DFT results

DFT-HSE06 run on beta-SbO2 (space group C2/c) finished: electronic dielectric constant = 4.58, real part of the refractive index = 2.14, optical birefringence = 0.154, sub-bandgap reflectance = 0.132, electronic polarizability volume = 5.02 Å³ per formula unit [expt.: SbO2 (cervantite, Pna21): refractive index = 2 (at 589 nm)]
DFT-r2SCAN run on Al4 Co5 W1 (space group P4/mmm) finished: net magnetization = 0.00 μB/atom
DFT-HSE06 run on Be2 Ge1 N4 Si1 (space group P-4m2), temperature: 300 finished: BTE-predicted c-direction phonon thermal conductivity κ_ph at 300 K in HSE06 = 56.09 W/m-K
r2SCAN+U+rVV10 run on Cs2CrCl4F2 (space group C2/m) finished: minimum chromium–fluorine bond distance d_min = 1.80 Å, minimum chromium–chlorine bond distance d_min = 2.32 Å, minimum cesium–fluorine bond distance d_min = 3.06 Å
DFT-r2SCAN run on Y3ZnGa3Ge2 (space group P-62m) finished: orbital-resolved DOS at E_F for Y 4d (eV⁻¹ per Y atom) = 0.55, orbital-resolved DOS at E_F for Zn 3d (eV⁻¹ per Zn atom) = 0.017, orbital-resolved DOS at E_F for Ga 4s (eV⁻¹ per Ga atom) = 0.035, orbital-resolved DOS at E_F for Ga 4p (eV⁻¹ per Ga atom) = 0.17, orbital-resolved DOS at E_F for Ge 4s (eV⁻¹ per Ge atom) = 0.009, orbital-resolved DOS at E_F for Ge 4p (eV⁻¹ per Ge atom) = 0.18
DFT-r2SCAN run on Ce1 La1 Mn2 O2 Sb2 (space group P4mm) finished: effective hole mass parallel to the ab plane = 6.2 m_e
r2SCAN+rVV10 run on Ge1 La4 Se3(001) surface (space group I4/mmm), top layer La2Se2, then La2GeSe finished: vacuum work function = 2.41 eV
r2SCAN+rVV10 run on Br1 Cl3 Hg1 Rb2 (space group Immm) finished: effective electron mass in the b direction = 0.44 m_e, electron effective mass along a = 0.49 m_e, effective mass of electrons along the crystallographic c axis = 1.4 m_e
DFT-HSE06 run on AcPtGeO6 (space group P312) finished: largest unsigned sphere-projected magnetic moment among platinum sites = 0.35 Bohr magnetons, largest unsigned sphere-projected magnetic moment among oxygen sites = 0.19 Bohr magnetons
DFT-r2SCAN run on Mn1 O1 Rb1 Se1 (space group Pmmn) finished: net magnetization = 0.00 μB/atom
DFT-r2SCAN run on Ba2AlUS6 (space group Fm-3m) finished: mean atoms-in-molecules (AIM) charge on Ba = 1.57 e, mean atoms-in-molecules (AIM) charge on Al = 2.39 e, mean atoms-in-molecules (AIM) charge on U = 2.13 e, mean atoms-in-molecules (AIM) charge on S = -1.28 e
r2SCAN+U run on Ge2 Mo1 O6 (space group C2/c) finished: B_0 = 81 GPa